Au₂S₄SnSr [I222, no. 23] was studied in r²SCAN and r²SCAN+rVV10, where its highest polar longitudinal frequency equals 355 cm-1.

Within r²SCAN, GaNi₂SbTi₂ [I-42d, no. 122] is found to have a highest polar longitudinal frequency of 314 cm-1.

Within r²SCAN, BeCs₂F₄ [Pnma, no. 62] is found to have a highest polar longitudinal frequency of 864 cm-1.

As₄Sn₂Sr₃ [P2₁/c, no. 14] was studied in r²SCAN and r²SCAN+rVV10, where its highest polar longitudinal frequency equals 246 cm-1.

ClLaO₇Pb₆ [C2/m, no. 12] was studied in r²SCAN and r²SCAN+rVV10, where its highest polar longitudinal frequency equals 564 cm-1.

G-type La₂O₇Si₂ was studied in r²SCAN, where its highest polar longitudinal frequency equals 1123 cm-1.

AlFeLa₃S₇ [P6₃, no. 173] was studied in r²SCAN and HSE06, where its highest polar longitudinal frequency equals 495 cm-1.

Within r²SCAN and r²SCAN+rVV10, TeF4 [P212121] is found to have a highest polar longitudinal frequency of 681 cm-1.

8H-BaMnO₃ [P6₃/mmc, no. 194] was studied in r²SCAN+U and HSE06, where its highest polar longitudinal frequency equals 729 cm-1.

NaS₂Tb [R-3m, no. 166] was studied in r²SCAN, where its highest polar longitudinal frequency equals 311 cm-1.

NH₄FePO₄·H₂O [Pc, no. 7] was studied in r²SCAN+U+rVV10 and HSE06, where its highest polar longitudinal frequency equals 3568 cm-1.

Within r²SCAN and r²SCAN+rVV10, Mo₂Se₆W [P-6m2, no. 187] is found to have a highest polar longitudinal frequency of 355 cm-1.

Within r²SCAN+U and HSE06, MnO₃Si clinopyroxene is found to have a highest polar longitudinal frequency of 1105 cm-1.

Au₂F₈Pd [P2₁/c, no. 14] was studied in r²SCAN and HSE06, where its highest polar longitudinal frequency equals 638 cm-1.

Au₃FeO₆ [C2/m, no. 12] was studied in r²SCAN+U and HSE06, where its highest polar longitudinal frequency equals 746 cm-1.

Within r²SCAN and HSE06, α-CuN₂O₆ is found to have a highest polar longitudinal frequency of 1548 cm-1.